According to DFT-PBEsol, ordered Zr0.25Ti0.75N [Pm-3m] has a B0 of 285 GPa.

According to r2SCAN, of the electrons alone, at long wavelengths, ZnTa2O6 [P42/mnm] has an optical refractive index of 2.258 and a birefringence of 0.079.

At the r2SCAN+rVV10 level, Cu2TeI [P4mm] shows a transparency bandwidth above the lowest plasmon energy of 0.00 eV, a width of the hyperbolic energy window of 0.88 eV, a metric chroma (C*) of 21, a CIELAB lightness of 45, an a* (redness/greenness) of 20 and a b* of -5.

At the PBEsol, for the best-conducting or the mean polarisation level, CaAuZn2P2 [P63/mmc] (wavelength: 633, thickness: 10) shows a lowest plasmon energy (best-conducting or mean polarization) of 0.91 eV.